{"formula": "Ba2Ga3Si", "sg": "P6/mmm", "case": "-2% biaxial strain in the (11-20) plane", "xc": "DFT-PBEsol", "lowest optical-branch frequency at the BZ center (negative for an imaginary mode) [cm^-1]": 62.16}
{"formula": "LaAuGa6", "sg": "P4/mmm", "case": "at 5 GPa", "xc": "DFT (r2SCAN)", "lowest optical-branch frequency at the BZ center (negative for an imaginary mode) [cm^-1]": 50.11}